Simulation summary

Formula	Space group	Theory	Result
NpAlGa	P6/mmm, no. 191	PET-OMat-S (machine-learned potential)	volume of the unit cell (Z = 4) 228.0 Å³
Th5SiSb3	C2/m, no. 12	r²SCAN+rVV10	volume of the unit cell (36 atoms) 1056 Å³